Within r2SCAN, the F(1s) photoemission peak of C4H6F4Li2N2O11S4 (No. 2) (reference: LiF, in space group 225) is found to have a BE shift of 3.50 eV, an initial-state contribution to the core-level shift of 4.24 eV and a final-state relaxation component of ΔBE of -0.73 eV.